monoclinic Ta2O5 (tantalum oxide) (Cm), oxygen self-interstitial by r2SCAN with HSE06 band edges (remark: further charges may be stable) → unpaired-spin count for q = +3 1, unpaired-spin count for q = +2 2, unpaired-spin count for q = -2 0.00